Simulation summary

SiO2 glass, substitutional Ag on the Si site | HSE (remark: this method missed its lab check; a learned potential made the glass; HSE06 spreads holes too much in silica) | 1σ site-to-site variation in the vertical trap level above EV, charge state change -1 to 0: 0.15 eV | 1σ site-to-site variation in the vertical trap level above EV, charge state change -1 to -2: 0.55 eV | 1σ site-to-site variation in the vertical trap level above EV, charge state change -2 to -1: 0.34 eV